First-principles data

compound	symmetry	method	distance to the next valence band of its spin [eV]
Na₂MnSn₂S₆	C2/m, no. 12	r²SCAN	0.16
LiCo(SO₄)(OH)	P2₁/c, no. 14	r2SCAN+U	0.10
KYCoBr6	C2	r2SCAN+U+rVV10	0.01
SrRuIrO6	P312	r²SCAN	0.09
Sr₃OsN₃	P6₃/m, no. 176	r²SCAN	0.89
CoSO₄·H₂O	C2/c, no. 15	r2SCAN+U	0.01
AlNpF₆	Fm3̄m, no. 225	r²SCAN	0.00
Li₄CoSnO₆	C2, no. 5	r2SCAN+U	0.04